Computed values

Al4 O9 V2 (P-3c1) by r2SCAN+U -> occupation n_3p per Al atom 0.7, mean energy of the filled aluminum 3p states measured from the valence band edge -5.86 eV, occupation n_3d per V atom 3.1, mean energy of the filled vanadium 3d states measured from the valence band edge -2.36 eV, occupation n_2p per O atom 5.1, mean energy of the filled oxygen 2p states measured from the valence band edge -4.59 eV
indium gallium zinc oxide (P2/m), V_In-Sn_Ga complex, modeled as an ordered alloy by DFT-HSE06 (remark: Sn_Ga–v_In(-2) can rearrange into a lower defect; Sn_Ga–v_In can rearrange into a lower defect) -> binding energy of the complex (Sn_Ga• + V_In′′′ -> (Sn_Ga-V_In)′′, energy cost of separating the pair) 0.94 eV
ordered Cd0.2Zn0.8Se0.8Te0.2 (Imm2) by DFT-r2SCAN -> lowest zone-centre optic mode frequency (negative when imaginary) 36.18 cm-1
C2H4AgN5O5 (Cc) by r2SCAN and r2SCAN+rVV10 -> εs 5.5